* CuCrHfS4 (Cm): DFT (r2SCAN) electrons per atom (filled shells, Cu 3d) 9.7, band centre from the valence band top (filled shells, Cu 3d) -1.81 eV, electrons per atom (filled shells, Cr 3d) 4.7, band centre from the valence band top (filled shells, Cr 3d) -2.49 eV, electrons per atom (filled shells, Hf 5d) 2.6, electrons per atom (filled shells, S 3p) 4.7
* rhombohedral N<sub>2</sub>Y<sub>3</sub> (R-3m): r2SCAN+rVV10 (remark: metallic, and in good metals electrons carry most of the heat) bulk over shear modulus 2.07, longitudinal sound speed 5.61 km/s, transverse sound speed 3.04 km/s, mean sound speed 3.39 km/s, Debye temperature 383 K, minimum lattice thermal conductivity 0.93 W/(m K)
* Pr2NiMnO6 (P21/c): r2SCAN+U density 7.06 g/cm³, energy above competing phases -49 meV/atom
* tetragonal HfPd<sub>4</sub>Sb<sub>4</sub>Zr<sub>2</sub> (I-42m): HSE06 + SOC undoped Seebeck coefficient (600 K) -128 μV/K, undoped Seebeck coefficient (900 K) -81 μV/K
* cubic CZn<sub>3</sub>Zr<sub>3</sub> (Fd-3m): DFT (r2SCAN) permittivity at 633 nm (ε1) 0.93, permittivity at 633 nm (ε2) 19
* monoclinic NpSbTe<sub>4</sub> (C2/m): r2SCAN+rVV10 mean Bader charge (Np) 1.65 e, mean Bader charge (Sb) 0.63 e, mean Bader charge (Te) -0.57 e
* triclinic C<sub>20</sub>H<sub>28</sub>CuN<sub>10</sub>O<sub>8</sub> (P-1): r2SCAN+rVV10 net moment 0.0 μB/atom
* monoclinic AgInSeTe(110) (Cc), top layer Se, then In, Se and In, from the bulk band edges: r2SCAN+rVV10 surface electron affinity 5.1 eV
* rhombohedral B (10-11) grown on orthorhombic Si<sub>2</sub>N<sub>2</sub>O (010): r2SCAN+rVV10 with HSE06 band edges valence offset (film less substrate) 3.09 eV, conduction offset (film less substrate) -1.51 eV
* PrOBr (P4/nmm): DFT (r2SCAN) distance to the next valence band 0.00 eV
* tetragonal O<sub>12</sub>Rb<sub>2</sub>SrV<sub>4</sub> (P4/nbm): r2SCAN shifted to the HSE06 gap refractive index at long wavelengths 1.84, electronic permittivity 3.38, refractive index at 589 nm 1.89, birefringence at long wavelengths 0.100, birefringence at 589 nm 0.102, Abbe number 24
* NaLiCdO2 (P3m1), +1.5% biaxial strain in the (11-20) plane: hybrid DFT (HSE06) computed band gap 2.4 eV
* orthorhombic Nb<sub>2</sub>PdPt<sub>3</sub> (Pmm2): DFT (r2SCAN) interband ε2 (3 eV) 25, interband ε2 (5 eV) 10
* rhombohedral As<sub>2</sub>LaNi<sub>4</sub> (R-3m): DFT (r2SCAN) interband ε2 (3 eV) 8.9, interband ε2 (5 eV) 8.9
* triclinic C<sub>7</sub>H<sub>13</sub>Cl<sub>2</sub>Mo<sub>2</sub>NO<sub>6</sub> (P-1): r2SCAN+rVV10 electron density of states mass 12 m_e, effective density of conduction states at 300 K 1e+21 per cm³, distance to the next conduction band 0.00 eV, hole mass 43 m_e, hole density of states mass 14 m_e, effective density of valence states at 300 K 1.3e+21 per cm³
* tetragonal HfP<sub>2</sub>Pd<sub>7</sub> (I4/mmm): DFT (r2SCAN) bulk modulus 181 GPa
* tetragonal Ag<sub>4</sub>O<sub>4</sub>Si (P4<sub>2</sub>/n), point defect B<sub>Si</sub>, in equilibrium with the phases into which the crystal would decompose: r2SCAN with HSE06 band edges (remark: further charges may be stable) formation energy with Fermi level at valence band top (charge -1) 1.59 eV
* marcasite-type FeSe<sub>2</sub> (Pnnm): rev-vdW-DF2 elastic constant C33 241 GPa, elastic constant C44 71.8 GPa, elastic constant C66 118 GPa
* orthorhombic BiCa<sub>2</sub>N<sub>3</sub>Sr (Cmmm): DFT (r2SCAN) energy of formation -0.7 eV/atom
* tetragonal Au<sub>3</sub>HfPd<sub>4</sub> (P4/mmm): DFT (r2SCAN) resistivity times mean free path along worst axis 36.0 ×10⁻¹⁶ Ω m²
* SrZnIn2 (Cmcm): DFT (r2SCAN) states at the Fermi level per eV per atom of its element (Sr 4d) 0.39, states at the Fermi level per eV per atom of its element (Zn 3d) 0.008, states at the Fermi level per eV per atom of its element (In 5s) 0.071, states at the Fermi level per eV per atom of its element (In 5p) 0.30
* trigonal Ge<sub>5</sub>Se<sub>5</sub>SnTe (P3m1), at 0.5 GPa: PET-OMAD-S (machine-learned potential) lowest optical phonon at the zone centre (negative if imaginary) 34.56 cm⁻¹
* Rb2PO3F (Pnma): r2SCAN shifted to the HSE06 gap refractive index at long wavelengths 1.51, electronic permittivity 2.28, refractive index at 589 nm 1.52, birefringence at long wavelengths 0.021, birefringence at 589 nm 0.022, Abbe number 82
* Zr3Ni4Bi2Sb2 (I-42m): HSE06 + SOC undoped Seebeck coefficient (a, 300 K) 332 μV/K, undoped Seebeck coefficient (a, 600 K) 175 μV/K, undoped Seebeck coefficient (a, 900 K) 79 μV/K, undoped Seebeck coefficient (c, 300 K) -1088 μV/K, undoped Seebeck coefficient (c, 600 K) -659 μV/K, undoped Seebeck coefficient (c, 900 K) -455 μV/K
* cubic CdCoHo<sub>4</sub> (F-43m): DFT (r2SCAN) electrons per atom (filled shells, Ho 5d) 2.2, band centre from the Fermi level (filled shells, Ho 5d) -1.40 eV, electrons per atom (filled shells, Co 3d) 8.0, band centre from the Fermi level (filled shells, Co 3d) -1.46 eV, electrons per atom (filled shells, Cd 4d) 9.9, band centre from the Fermi level (filled shells, Cd 4d) -8.92 eV
* monoclinic AlIn<sub>4</sub>P<sub>2</sub>Sb<sub>3</sub> (Cm): PET-OMAD-S (machine-learned potential) shear modulus (Hill average) 23.30 GPa, Young's modulus (Hill average) 60.60 GPa, highest zone-centre vibration of the computed cell 400.4 cm⁻¹, energy of mixing from In4AlSb5 and In4AlP5 in the Imm2 structure 29.05 meV/atom, Poisson's ratio (Hill average) 0.300, Vickers hardness (empirical estimate) 3.519 GPa
* MnPd6Pt5 (Cmmm): DFT (r2SCAN) sizes of spin moments (with spin-orbit coupling, Mn) 4.11 μB, sizes of spin moments (with spin-orbit coupling, Pd) 0.11 μB
* Sr2Au6InGa (C2/m): DFT (r2SCAN) mean Bader basin volume (Sr) 20.2 Å³, mean Bader basin volume (Au) 27.3 Å³, mean Bader basin volume (In) 21.5 Å³, mean Bader basin volume (Ga) 15.6 Å³
* B19 IrW, -2.25% biaxial strain in the (010) plane: hybrid DFT (HSE06) lowest optical phonon at the zone centre (negative if imaginary) 82.03 cm⁻¹
* La2Zn5Ge3 (Ibam): DFT (r2SCAN) mean interband ε2 from 800 to 2500 nm 40
* orthorhombic GaInRhS<sub>4</sub> (Imma): DFT (r2SCAN) colour CIELAB (L*) 58, colour CIELAB (a*) -3, colour CIELAB (b*) -4, colour CIELAB (C*) 5
* trigonal Al<sub>6</sub>AsN<sub>4</sub>P (P3m1), on the lattice of Ga6N4PAs: DFT (r2SCAN) mean distance to the nearest neighbour 2.016 Å, mean distance from the Al site to its first shell of neighbours 2.073 Å